Calculated properties

Within r2SCANh, scheelite-type BaWO4 (#88) is found to have a unit-cell volume of 402.7 Å³ and a number of formula units Z of 4.
Within PBEsol, SrCa4La3 (#229) is found to have a unit-cell volume (Z = 2) of 625.6 Å³.
ordered Na0.5Li0.5AlO2 (#166) was studied in r²SCAN, where its unit-cell volume (hexagonal axes) equals 208.3 Å³ and its number of atoms in the cell equals 24.
Within r²SCAN, Na2NiO2 (#36) is found to have a unit-cell volume of 232.6 Å³ and a number of atoms in the cell of 20.
Within HISS, Ba4Sn2SeS7 (P1) is found to have a unit-cell volume of 428.7 Å³ and a number of formula units Z of 1.
Within r²SCAN, Zn3AsPO8 (#1) is found to have a unit-cell volume (Z = 1) of 151.3 Å³ and a volume per atom of 11.64 Å³.
Within HSE06, MgLaNiSi2 (#119) is found to have a unit-cell volume of 183.1 Å³ and a number of atoms in the cell of 10.
Within r²SCAN, Nb2Fe (#139) is found to have a unit-cell volume of 96.17 Å³, a number of formula units Z of 2 and a volume per atom of 16.03 Å³.
Sb (#221) was studied in MACE-MPA-0 (machine-learned potential), where its unit-cell volume (1 atom) equals 29.97 Å³ and its volume per atom equals 29.97 Å³.
Sn2Ge3C (#8) was studied in r²SCAN, where its unit-cell volume equals 264.6 Å³ and its number of atoms in the cell equals 12.
Within r²SCAN, BeAl2O4 (#62) is found to have a unit-cell volume of 227.4 Å³, a number of formula units Z of 4 and a volume per atom of 8.120 Å³.
Within PW91, HfGeO4 (#115) is found to have a unit-cell volume (Z = 1) of 65.73 Å³.
cubic Rb2PtI6 was studied in PBE, where its unit-cell volume (36 atoms) equals 1539 Å³.
Within MACE-MPA-0 (machine-learned potential), SnSi7 (#25) is found to have a unit-cell volume of 177.1 Å³ and a number of formula units Z of 1.
Within HSE06, GaAlNP (#160) is found to have a unit-cell volume (hexagonal axes) of 367.2 Å³, a number of formula units Z of 6 and a volume per atom of 15.30 Å³.
ordered Sn0.25Ge0.75O2 (#71) was studied in PBEsol, where its unit-cell volume (24 atoms) equals 242.9 Å³.
Within r²SCAN, RbY3S4 (R-3m) is found to have a unit-cell volume (hexagonal axes, 24 atoms) of 576.7 Å³.
Within r2SCAN-L, γ-CsPbI3 (Pnma) is found to have a unit-cell volume (Z = 4) of 970.0 Å³ and a volume per atom of 48.50 Å³.
Within r²SCAN, Sr2Mg2Hg (I4/mmm) is found to have a unit-cell volume (10 atoms) of 315.5 Å³.
Within r²SCAN, Gd5Si3 (#193) is found to have a unit-cell volume (16 atoms) of 409.0 Å³.
Within PBE, CrFe3O6 (#146) is found to have a unit-cell volume (hexagonal axes) of 301.1 Å³ and a number of atoms in the cell of 30.
Within HSE06, CaMgSn2P4 (#82) is found to have a unit-cell volume of 429.3 Å³, a number of atoms in the cell of 16 and a volume per atom of 26.83 Å³.
3R-AgInO2 was studied in SevenNet-l3i5 (machine-learned potential), where its unit-cell volume (hexagonal axes) equals 185.5 Å³, its number of formula units Z equals 3 and its volume per atom equals 15.46 Å³.
Within r²SCAN, Cu2SCl (#164) is found to have a unit-cell volume (8 atoms) of 149.2 Å³.